{"compound": "Hf2ZrC2N", "space_group": "I4mm", "method": "DFT (LDA)", "density of states N(E) averaged over approximately E_F ± 0.2 eV [states/eV per atom]": 0.211}
{"compound": "LaPd₂Zn", "space_group": "R3̄m", "method": "DFT-r2SCAN", "La 5d electron count per atom (filled states)": 2.1, "occupied La 5d band centre relative to E_F [eV]": -2.37, "La 4f electron count per atom (filled states)": 0.2, "occupied La 4f band centre relative to E_F [eV]": -2.32, "Pd 4d electron count per atom (filled states)": 9.4, "occupied Pd 4d band centre relative to E_F [eV]": -3.17}
{"compound": "Pm-3m LuMg(100) on I4/mmm Sr3Ti2O7(001)", "method": "r2SCAN+rVV10 with HSE06 band edges", "remark": "this method failed a lab check: a barrier's change between two metals on one substrate", "E_c − E_F at the interface [eV]": -0.00750, "E_F − E_v at the interface [eV]": 3.46}
{"compound": "Ru₅Si₃", "space_group": "Pbam", "system": "iron on the ruthenium site (next to 7 Ru and 6 Si), on 1 of 20 sublattice sites", "method": "BLYP", "DOS spin polarization near E_F [%]": -6.50, "cell spin magnetic moment [μB]": 2.945, "maximum local spin moment [μB]": 2.332}